Simulation summary

| Crystal | Symmetry | Theory | Result |
|---|---|---|---|
| Ba3Fe2TiO8 | Ama2 | r2SCAN+U | unit-cell volume (56 atoms) 804.7 Å³ |
| cubic perovskite TlMnCl3 | Pm-3m | r2SCAN | unit-cell volume 125.2 Å³; number of atoms in the cell 5 |
| CuCoCl3 | Cmc21 | r2SCAN+D3(BJ) | cell volume 418.9 Å³; number of formula units Z 4 |
| O6RbTe2Y | Pnma | r2SCAN | volume of the conventional unit cell 727.2 Å³; number of atoms in the cell 40; volume per atom 18.18 Å³ |
| Cl3KTi | P6_3/mmc | r2SCAN+rVV10 | cell volume (10 atoms) 246.1 Å³ |
| Al4As5Ga | Cm | PBEsol | unit-cell volume 457.5 Å³; number of formula units Z 2 |
| Hf5Se4 | I4/m | PBEsol | volume of the conventional unit cell (18 atoms) 369.9 Å³ |
| SrYAuTe3 | P21/m | r2SCAN+rVV10 | unit cell volume 370.1 Å³; number of atoms in the cell 12; volume per atom 30.84 Å³ |